crystal	symmetry	theory	remark	result	observed
Sc2AuSn	I4/mmm	DFT (r2SCAN)	-	energy above the convex hull 107 meV atom⁻¹; cohesive energy per atom 4.39 eV per atom; electronic DOS g(E$_{F}$) 0.63 per eV per atom; unrenormalized Sommerfeld coefficient γ$_{0}$ 6.00 mJ/(mol K²); volumetric mass density 8.19 g/cm³; heat of formation with spin-orbit effects included -0.724 eV per atom	-
PtPr$_{3}$I$_{3}$	I4$_{1}$32	r2SCAN+rVV10	4f levels left out	energy above the convex hull 0.0 meV atom⁻¹; electronic DOS g(E$_{F}$) 0.56 per eV per atom; unrenormalized Sommerfeld coefficient γ$_{0}$ 9.24 mJ/(mol K²); volumetric mass density 6.79 g/cm³; heat of formation with spin-orbit effects included -1.411 eV per atom	-
AuCoZr$_{4}$	P4/mmm	DFT (r2SCAN)	-	energy above the convex hull 31 meV atom⁻¹; cohesive energy per atom 5.48 eV per atom; electronic DOS g(E$_{F}$) 0.49 per eV per atom; unrenormalized Sommerfeld coefficient γ$_{0}$ 6.90 mJ/(mol K²); volumetric mass density 8.64 g/cm³; heat of formation with spin-orbit effects included -0.334 eV per atom	-
PdNi$_{5}$Ti$_{6}$	C2/m	DFT (r2SCAN)	-	energy above the convex hull 50 meV atom⁻¹; cohesive energy per atom 5.00 eV per atom; electronic DOS g(E$_{F}$) 0.71 per eV per atom; unrenormalized Sommerfeld coefficient γ$_{0}$ 20.2 mJ/(mol K²); volumetric mass density 6.92 g/cm³	-
Mg16FeAl12	R3m	DFT (r2SCAN)	-	energy above the convex hull 57 meV atom⁻¹; cohesive energy per atom 2.58 eV per atom; electronic DOS g(E$_{F}$) 0.35 per eV per atom; unrenormalized Sommerfeld coefficient γ$_{0}$ 23.8 mJ/(mol K²); volumetric mass density 2.28 g/cm³	-
Rh$_{6}$Zr$_{2}$B	Fm$\bar{3}$m	DFT (r2SCAN)	-	energy above the convex hull 0.0 meV atom⁻¹; cohesive energy per atom 6.46 eV per atom; electronic DOS g(E$_{F}$) 0.66 per eV per atom; unrenormalized Sommerfeld coefficient γ$_{0}$ 14.04 mJ/(mol K²); volumetric mass density 10.46 g/cm³	-
Y$_{6}$As$_{3}$PS$_{2}$	C2/m	DFT (r2SCAN)	-	energy above the convex hull 10 meV atom⁻¹; cohesive energy per atom 5.57 eV per atom; electronic DOS g(E$_{F}$) 0.26 per eV per atom; unrenormalized Sommerfeld coefficient γ$_{0}$ 7.3 mJ/(mol K²); volumetric mass density 5.08 g/cm³	-
Ca5Pd6In	Immm	DFT (r2SCAN)	-	energy above the convex hull 64 meV atom⁻¹; cohesive energy per atom 3.78 eV per atom; electronic DOS g(E$_{F}$) 0.36 per eV per atom; unrenormalized Sommerfeld coefficient γ$_{0}$ 10.2 mJ/(mol K²); volumetric mass density 6.37 g/cm³	-
CuGaCr4Se8	F-43m	DFT (r2SCAN)	-	energy above the convex hull 0.0 meV atom⁻¹; cohesive energy per atom 3.71 eV per atom; electronic DOS g(E$_{F}$) 0.012 per eV per atom; unrenormalized Sommerfeld coefficient γ$_{0}$ 0.4 mJ/(mol K²); volumetric mass density 5.59 g/cm³	-
Sc$_{3}$AsS	Pnma	DFT (r2SCAN)	-	energy above the convex hull 31 meV atom⁻¹; cohesive energy per atom 5.06 eV per atom; electronic DOS g(E$_{F}$) 0.62 per eV per atom; unrenormalized Sommerfeld coefficient γ$_{0}$ 7.25 mJ/(mol K²); volumetric mass density 4.19 g/cm³	-
AgPd$_{12}$Zr$_{3}$	P4/mmm	DFT (r2SCAN)	-	energy above the convex hull 0.0 meV atom⁻¹; cohesive energy per atom 4.99 eV per atom; electronic DOS g(E$_{F}$) 0.28 per eV per atom; unrenormalized Sommerfeld coefficient γ$_{0}$ 10.4 mJ/(mol K²); volumetric mass density 10.83 g/cm³	-
ScRbBr$_{3}$	P6$_{3}$/mmc	r2SCAN+rVV10	-	energy above the convex hull 9 meV atom⁻¹; cohesive energy per atom 3.78 eV per atom; electronic DOS g(E$_{F}$) 0.13 per eV per atom; unrenormalized Sommerfeld coefficient γ$_{0}$ 1.50 mJ/(mol K²); volumetric mass density 3.98 g/cm³	-
InAg$_{2}$Se$_{3}$	Fdd2	r2SCAN+rVV10	-	energy above the convex hull 70 meV atom⁻¹; cohesive energy per atom 3.15 eV per atom; electronic DOS g(E$_{F}$) 0.46 per eV per atom; unrenormalized Sommerfeld coefficient γ$_{0}$ 6.54 mJ/(mol K²); volumetric mass density 5.86 g/cm³	-
Rh$_{5}$Nb$_{2}$Ta	Pbam	DFT (r2SCAN)	-	energy above the convex hull 46 meV atom⁻¹; cohesive energy per atom 6.51 eV per atom; electronic DOS g(E$_{F}$) 0.82 per eV per atom; unrenormalized Sommerfeld coefficient γ$_{0}$ 15.36 mJ/(mol K²); volumetric mass density 12.01 g/cm³; heat of formation with spin-orbit effects included -0.509 eV per atom	-
La8As4PSe3	R-3m	r2SCAN+rVV10	-	energy above the convex hull 6 meV atom⁻¹; cohesive energy per atom 5.66 eV per atom; electronic DOS g(E$_{F}$) 0.35 per eV per atom; unrenormalized Sommerfeld coefficient γ$_{0}$ 13.1 mJ/(mol K²); volumetric mass density 6.08 g/cm³	-
Ni2Pt5Ga	Pbam	DFT (r2SCAN)	-	energy above the convex hull 22 meV atom⁻¹; cohesive energy per atom 5.35 eV per atom; electronic DOS g(E$_{F}$) 0.62 per eV per atom; unrenormalized Sommerfeld coefficient γ$_{0}$ 11.60 mJ/(mol K²); volumetric mass density 17.12 g/cm³; heat of formation with spin-orbit effects included -0.264 eV per atom	-
YbIrGe3	I4mm	DFT (r2SCAN)	-	energy above the convex hull 24 meV atom⁻¹; cohesive energy per atom 4.73 eV per atom; electronic DOS g(E$_{F}$) 0.44 per eV per atom; unrenormalized Sommerfeld coefficient γ$_{0}$ 5.15 mJ/(mol K²); volumetric mass density 10.14 g/cm³; heat of formation with spin-orbit effects included -0.573 eV per atom	-
FeGd$_{2}$C$_{2}$	C2/m	DFT (r2SCAN)	-	energy above the convex hull 28 meV atom⁻¹; cohesive energy per atom 5.85 eV per atom; electronic DOS g(E$_{F}$) 0.48 per eV per atom; unrenormalized Sommerfeld coefficient γ$_{0}$ 5.60 mJ/(mol K²); volumetric mass density 8.08 g/cm³	-
La3YSb4	Cmmm	r2SCAN+rVV10	-	energy above the convex hull 12 meV atom⁻¹; cohesive energy per atom 5.01 eV per atom; electronic DOS g(E$_{F}$) 0.09 per eV per atom; unrenormalized Sommerfeld coefficient γ$_{0}$ 1.68 mJ/(mol K²); volumetric mass density 6.15 g/cm³; heat of formation with spin-orbit effects included -1.483 eV per atom	-
MoTa$_{2}$	Cmcm	DFT (r2SCAN)	-	energy above the convex hull 5 meV atom⁻¹; cohesive energy per atom 7.33 eV per atom; electronic DOS g(E$_{F}$) 0.76 per eV per atom; unrenormalized Sommerfeld coefficient γ$_{0}$ 5.37 mJ/(mol K²); volumetric mass density 14.81 g/cm³; heat of formation with spin-orbit effects included -0.158 eV per atom	-
Al$_{5}$CrZr	P4/mmm	DFT (r2SCAN)	-	energy above the convex hull 122 meV atom⁻¹; cohesive energy per atom 4.15 eV per atom; electronic DOS g(E$_{F}$) 0.36 per eV per atom; unrenormalized Sommerfeld coefficient γ$_{0}$ 5.95 mJ/(mol K²); volumetric mass density 3.84 g/cm³	-
FeCr$_{3}$Ta$_{4}$	Pmmm	DFT (r2SCAN)	-	energy above the convex hull 68 meV atom⁻¹; cohesive energy per atom 5.83 eV per atom; electronic DOS g(E$_{F}$) 0.61 per eV per atom; unrenormalized Sommerfeld coefficient γ$_{0}$ 11.44 mJ/(mol K²); volumetric mass density 13.31 g/cm³; heat of formation with spin-orbit effects included 0.031 eV per atom	-
Ta5Si	Cmmm	DFT (r2SCAN)	-	energy above the convex hull 163 meV atom⁻¹; cohesive energy per atom 7.57 eV per atom; electronic DOS g(E$_{F}$) 0.55 per eV per atom; unrenormalized Sommerfeld coefficient γ$_{0}$ 7.74 mJ/(mol K²); volumetric mass density 15 g/cm³; heat of formation with spin-orbit effects included -0.168 eV per atom	Ta5Si (hexagonal): density 12.86 g/cm³ (theoretical density); Ta5Si (phase not stated): formation enthalpy -135 kJ/mol (298 K)
GaPt$_{2}$CeSi	P4/nmm	DFT (r2SCAN)	-	energy above the convex hull 0.0 meV atom⁻¹; cohesive energy per atom 5.70 eV per atom; electronic DOS g(E$_{F}$) 0.61 per eV per atom; unrenormalized Sommerfeld coefficient γ$_{0}$ 7.20 mJ/(mol K²); volumetric mass density 11.34 g/cm³; heat of formation with spin-orbit effects included -1.122 eV per atom	-
PdLaAs$_{2}$	Cmcm	DFT (r2SCAN)	-	energy above the convex hull 65 meV atom⁻¹; cohesive energy per atom 4.50 eV per atom; electronic DOS g(E$_{F}$) 0.40 per eV per atom; unrenormalized Sommerfeld coefficient γ$_{0}$ 3.80 mJ/(mol K²); volumetric mass density 7.56 g/cm³	-
Hf4VN4	I4/m	DFT (r2SCAN)	-	energy above the convex hull 114 meV atom⁻¹; cohesive energy per atom 7.10 eV per atom; electronic DOS g(E$_{F}$) 0.30 per eV per atom; unrenormalized Sommerfeld coefficient γ$_{0}$ 6.30 mJ/(mol K²); volumetric mass density 12.34 g/cm³; heat of formation with spin-orbit effects included -1.618 eV per atom	-
UTaN2	Pnma	DFT (r2SCAN)	-	energy above the convex hull 0.0 meV atom⁻¹; cohesive energy per atom 7.24 eV per atom; electronic DOS g(E$_{F}$) 0.43 per eV per atom; unrenormalized Sommerfeld coefficient γ$_{0}$ 4.04 mJ/(mol K²); volumetric mass density 14.65 g/cm³; heat of formation with spin-orbit effects included -1.509 eV per atom	-
Rb2TlCdBr6	P21/c	r2SCAN+rVV10	-	energy above the convex hull 49 meV atom⁻¹; cohesive energy per atom 2.74 eV per atom; electronic DOS g(E$_{F}$) 0.26 per eV per atom; unrenormalized Sommerfeld coefficient γ$_{0}$ 6.2 mJ/(mol K²); volumetric mass density 4.76 g/cm³; heat of formation with spin-orbit effects included -1.299 eV per atom	-
MgCa$_{12}$Sr$_{6}$	R$\bar{3}$	DFT (r2SCAN)	-	energy above the convex hull 96 meV atom⁻¹; cohesive energy per atom 1.89 eV per atom; electronic DOS g(E$_{F}$) 1.29 per eV per atom; unrenormalized Sommerfeld coefficient γ$_{0}$ 57.6 mJ/(mol K²); volumetric mass density 1.92 g/cm³	-
Y3ZnGa12	P4/mmm	DFT (r2SCAN)	-	energy above the convex hull 95 meV atom⁻¹; cohesive energy per atom 3.35 eV per atom; electronic DOS g(E$_{F}$) 0.30 per eV per atom; unrenormalized Sommerfeld coefficient γ$_{0}$ 11.2 mJ/(mol K²); volumetric mass density 6.50 g/cm³	-
Mo$_{8}$W	I4/mmm	DFT (r2SCAN)	-	energy above the convex hull 5 meV atom⁻¹; cohesive energy per atom 5.89 eV per atom; electronic DOS g(E$_{F}$) 0.56 per eV per atom; unrenormalized Sommerfeld coefficient γ$_{0}$ 11.88 mJ/(mol K²); volumetric mass density 11.2 g/cm³; heat of formation with spin-orbit effects included 0.006 eV per atom	-
AlInCu$_{2}$Ni$_{2}$Hf$_{2}$	P$\bar{4}$m2	DFT (r2SCAN)	-	energy above the convex hull 17 meV atom⁻¹; cohesive energy per atom 4.90 eV per atom; electronic DOS g(E$_{F}$) 0.39 per eV per atom; unrenormalized Sommerfeld coefficient γ$_{0}$ 7.44 mJ/(mol K²); volumetric mass density 10.4 g/cm³; heat of formation with spin-orbit effects included -0.427 eV per atom	-